- beta-Li3PO4 (Pmn21), F substituting for O (F_O), site 2a at 0 0.82 0.83: r2SCAN with HSE06 band edges (remark: further charges may be stable) (1+/1−) defect level above the top of the valence band 5.08 eV, (1+/1−) defect level below the bottom of the conduction band 2.94 eV
- Mo2Rh2Pt5 (C2/m): DFT-r2SCAN EFG Vzz (Mo) 2.80 ×10²¹ V/m², size of the Mo NMR quadrupolar coupling CQ 1.49 MHz, highest nuclear quadrupole resonance frequency of molybdenum 0.445 MHz, EFG Vzz (Rh) -1.92 ×10²¹ V/m², quadrupole asymmetry parameter for rhodium 0.84
- Ni (Fm-3m), +0.5% biaxial strain in the (110) plane: PBEsol+DMFT largest screened d-shell local moment in the paramagnetic phase 0.313 Bohr magnetons, largest instantaneous d-shell moment m_inst 1.039 Bohr magnetons, effective mass enhancement 2.228
- SnSc2N, (11-20) slab, about 10 Å thick (on the ordered crystal's own axes), with Al for the outermost Sc: HSEsol near-Fermi-level density of states (DOS, window half-width ≈ 0.2 eV) 0.250 states/eV per atom
- ordered MgTe0.5S0.5 (P3m1), Cl substituting for S (Cl_S), in the growth that favours it most: r2SCAN+rVV10 with HSE06 band edges (remark: further charges may be stable) defect formation enthalpy with the Fermi energy at midgap 0.09 eV
- Sn6InNi4 (I-42m): DFT-r2SCAN wavelength at the reflectance minimum 520 nm, dip reflectivity R_dip 54 %
- chalcopyrite ZnSiP2: r2SCAN+rVV10 crystal density 3.44 g/cm^3, energy above the convex hull of competing phases -161 meV atom⁻¹, cohesive energy 3.79 eV atom⁻¹ [experimental value: density = 3.39 g/cm³ (X-ray)]
- BaUO3 (Imma): r2SCAN+U E_hull 0.0 meV atom⁻¹, crystal density 8.10 g/cm^3 [experimental value: BaUO3 (cubic perovskite, Pm-3m): density = 8.25 g/cm³]
- C5H10N3O4P (P-1): r2SCAN+rVV10 O 2p PDOS per atom integrated over occupied states 5.0, occupied O 2p band centre relative to the VBM -3.40 eV, N 2p PDOS per atom integrated over occupied states 3.8, occupied N 2p band centre relative to the VBM -5.01 eV
- Fe2Cu2Ge4O13 (P21/m), (100) face, terminated by O over a half layer of Ge, 2 O, a half layer of Ge, a half layer of Ge and Ge: r2SCAN+U specific surface energy 0.71 J m⁻²
- VTlCs2Se4 (I-42m), -0.75% uniaxial strain along [110]: MACE-MPA-0+D3(BJ) (machine-learned potential) (remark: without LO-TO splitting) maximum zone-center phonon frequency (no LO-TO splitting) 362 cm-1
- MoRhGaO6 (P42nm): DFT-r2SCAN bulk modulus K 229 GPa